r2SCAN gives Zr3TlS (Cmcm) a unit cell volume of 425.0 Å³ and a number of formula units Z of 4. HSE06+D3 gives Cu2VTe2 (R-3m, No. 166) a unit cell volume (hexagonal axes, 15 atoms) of 293.4 Å³.